{"formula": "orthorhombic intermetallic ZrNbVMn", "sg": "Pmma", "case": "m/n superlattice, m = 2, n = 2", "xc": "r²SCAN", "volumetric mass density [g/cm³]": 7.501, "mean distance to the closest neighbouring atom [Å]": 2.600, "lattice parameter a [Å]": 4.253, "cell length b [Å]": 7.116, "c-axis lattice parameter [Å]": 8.486, "average distance between Nb and its 13 nearest neighbours [Å]": 2.897}
{"formula": "tetragonal strontium ruthenium oxide Sr3Ru4O16", "sg": "P-4", "xc": "r²SCAN", "volumetric mass density [g/cm³]": 4.33, "signed distance to the hull of all other phases (positive above) [meV atom⁻¹]": 47, "cohesive energy [eV/atom]": 4.86, "density of states at the Fermi level [per eV per atom]": 0.33}
{"formula": "tetragonal silver indium sulfide AgInS2", "sg": "I41/amd", "xc": "r²SCAN", "volumetric mass density [g/cm³]": 5.92, "signed distance to the hull of all other phases (positive above) [meV atom⁻¹]": 82, "cohesive energy [eV/atom]": 3.29, "density of states at the Fermi level [per eV per atom]": 0.17, "observed": "AgInS2 (chalcopyrite, I-42d): density = 5 g/cm³ (X-ray)"}
{"formula": "cubic P4O6", "sg": "Fd-3m", "case": "spin-restricted", "xc": "r²SCAN", "volumetric mass density [g/cm³]": 1.96, "cohesive energy [eV/atom]": 4.66, "observed": "P4O6 (P21/m): density = 2.135 g/cm³ (294 K, dilatometry), cohesive energy = 4393.7 kJ/mol (enthalpy of atomisation at 298.15 K)"}
{"formula": "amorphous Sn63In19Al18 oxide", "xc": "r²SCAN+rVV10", "remark": "a learned potential made the glass", "gravimetric density [g/cm³]": 6.190, "modulus of elasticity [GPa]": 127.508, "average cation coordination": 5.651, "mean bond length ⟨d⟩ [Å]": 2.049, "E_form [eV/atom]": -1.979}
{"formula": "orthorhombic zinc ruthenium oxide ZnRuO4", "sg": "Cmmm", "xc": "r²SCAN+rVV10", "volumetric mass density [g/cm³]": 6.10, "cohesive energy [eV/atom]": 4.43, "density of states at the Fermi level [per eV per atom]": 0.147}
{"formula": "orthorhombic intermetallic CuSn2", "sg": "Pnnm", "xc": "GGA-PBEsol", "volumetric mass density [g/cm³]": 7.664, "mean distance to the closest neighbouring atom [Å]": 2.600, "lattice parameter a [Å]": 5.399, "cell length b [Å]": 6.847, "c-axis lattice parameter [Å]": 3.528, "mean bond length between the Cu site and its 6 nearest neighbours [Å]": 2.620}
{"formula": "monoclinic lanthanum aluminum chromium sulfide La3AlCrS7", "sg": "P21", "xc": "r²SCAN", "volumetric mass density [g/cm³]": 4.33}
{"formula": "a-Ta–Zr–Al–O (19.6 at.% Ta, 8 at.% Zr, 3.1 at.% Al and 69.4 at.% O)", "xc": "r²SCAN+rVV10", "remark": "a learned potential made the glass", "gravimetric density [g/cm³]": 6.914, "modulus of elasticity [GPa]": 105.237, "average cation coordination": 5.762, "mean bond length ⟨d⟩ [Å]": 2.003, "E_form [eV/atom]": -3.184}
{"formula": "orthorhombic calcium tin oxide CaSn2O5", "sg": "Cmcm", "xc": "HSE", "volumetric mass density [g/cm³]": 5.234, "mean distance to the closest neighbouring atom [Å]": 2.051, "lattice parameter a [Å]": 3.932, "cell length b [Å]": 10.76, "c-axis lattice parameter [Å]": 10.72, "mean bond length between the Ca site and its 6 nearest neighbours [Å]": 2.311}
{"formula": "a-GeSbSe (atomic ratio Ge:Sb:Se = 22:39:39)", "xc": "r²SCAN+rVV10", "remark": "a learned potential made the glass", "specific mass [g/cm³]": 5.29}
{"formula": "Tc4As3", "sg": "Pnma", "xc": "r²SCAN", "volumetric mass density [g/cm³]": 10.00, "signed distance to the hull of all other phases (positive above) [meV atom⁻¹]": 213, "cohesive energy [eV/atom]": 4.82, "density of states at the Fermi level [per eV per atom]": 0.66}
{"formula": "amorphous Si59Al41 oxynitride with 49% N", "xc": "r²SCAN+rVV10", "remark": "a learned potential made the glass", "specific mass [g/cm³]": 2.92}
{"formula": "monoclinic hafnium cobalt germanide Hf3CoGe3", "sg": "C2/m", "xc": "r²SCAN", "volumetric mass density [g/cm³]": 11.43, "signed distance to the hull of all other phases (positive above) [meV atom⁻¹]": 4, "cohesive energy [eV/atom]": 5.73, "density of states at the Fermi level [per eV per atom]": 0.39}
{"formula": "hexagonal intermetallic SrLi2", "sg": "P6/mmm", "xc": "GGA-PBEsol", "volumetric mass density [g/cm³]": 1.722, "mean distance to the closest neighbouring atom [Å]": 3.231, "lattice parameter a [Å]": 5.225, "c-axis lattice parameter [Å]": 4.140, "mean bond length between the Li site and its 3 nearest neighbours [Å]": 3.017}
{"formula": "eta-Cu2Ti4O", "case": "spin-restricted", "xc": "r²SCAN", "volumetric mass density [g/cm³]": 6.02, "cohesive energy [eV/atom]": 5.15, "density of states at the Fermi level [per eV per atom]": 0.991}